Simulation summary

IrRhCoAl₃(1 1 0) surface (space group P4mm), 6.2 Å thick film by PBEsol+DMFT → electronic heat capacity coefficient 13.590 mJ/(mol K²)
Ti6W5Al (space group Immm), +3% uniaxial strain along [100] by PBEsol+DMFT → electronic heat capacity coefficient 29.66 mJ/(mol K²)
AgCl (silver monochloride) (space group P6₃/mmc) by r2SCAN, harmonic → upper-to-lower edge frequency ratio of the lowest phonon band gap (r2SCAN, 1 if no gap) 1, zero-point energy (r2SCAN) 18.2 meV atom⁻¹, lattice vibrational entropy (r2SCAN, T = 298 K) 96.8 J/(mol K); vs measured: AgCl (Fm-3m): standard entropy = 23 cal/(mol K) (298 K, heat capacity integration)
Mg₈Pt₂Cu (space group C2/m) by r2SCAN meta-GGA → E_hull 50 meV atom⁻¹, cohesive energy E_c 3.06 eV atom⁻¹, DOS at E_F 0.35 per eV per atom, bare Sommerfeld coefficient 8.9 mJ/(mol K²), theoretical density 5.29 g/cc, formation enthalpy with spin-orbit coupling -0.412 eV atom⁻¹
ScZrRuPt (space group I4̄m2) by PBEsol+DMFT → electronic heat capacity coefficient 7.080 mJ/(mol K²)
V₆CrFe₅ (space group Immm) by r2SCAN meta-GGA → E_hull 32 meV atom⁻¹, cohesive energy E_c 4.64 eV atom⁻¹, DOS at E_F 0.66 per eV per atom, bare Sommerfeld coefficient 18.6 mJ/(mol K²), theoretical density 6.89 g/cc
Ti₄Ir₃RhSb₄ (space group P4̄3m) by DFT (PBEsol) → mean coefficient of linear thermal expansion at T = 300 K 6.615 ×10⁻⁶ K⁻¹, Grüneisen parameter at 300 K 1.643, C_p at 300 K 281.5 J/(mol K), entropy S at T = 298.15 K 372.1 J/(mol K), optical anisotropy Δn (n_e − n_o) 0.000
NaRh2SiP (space group I4mm) by r2SCAN meta-GGA → E_hull 0.0 meV atom⁻¹, cohesive energy E_c 4.79 eV atom⁻¹, DOS at E_F 0.30 per eV per atom, bare Sommerfeld coefficient 3.55 mJ/(mol K²), theoretical density 6.10 g/cc